DFT-r2SCAN predicts that the 193Ir Mössbauer spectrum of La2Ni3IrP4 (P-4m2) has an Ir Mössbauer shift δ (w.r.t. Ir metal) of -0.52 mm/s. DFT-r2SCAN predicts that recoil-free γ-ray resonance absorption by iridium-193 in IrNi2 (Immm, orthorhombic) has an Ir Mössbauer shift δ (w.r.t. Ir metal) of 0.78 mm/s. DFT-r2SCAN predicts that recoil-free γ-ray resonance absorption by iridium-193 in In9Ir2 (P21/c, monoclinic) has an Ir Mössbauer shift δ (w.r.t. Ir metal) of -0.97 mm/s. DFT-r2SCAN gives recoil-free γ-ray resonance absorption by iridium-193 in Ga5IrMg (P4/mmm, tetragonal) an Ir Mössbauer shift δ (w.r.t. Ir metal) of -0.20 mm/s.